{"formula": "CaAg₂S₂", "sg": "I4₁/amd, #141", "xc": "r2SCAN", "mean electron effective mass [electron masses]": 0.24}
{"formula": "FrBe2F5", "sg": "C2", "xc": "r2SCAN", "mean electron effective mass [electron masses]": 0.51}
{"formula": "C₂H₈ClN₅O", "sg": "P1̄, #2", "case": "-1.5% uniaxial strain parallel to [001]", "xc": "r2SCAN+D3(BJ)", "remark": "doubtful", "mean electron effective mass [electron masses]": 4.49}
{"formula": "KAgPS3", "sg": "C2/m", "xc": "r2SCAN+rVV10", "mean electron effective mass [electron masses]": 0.39}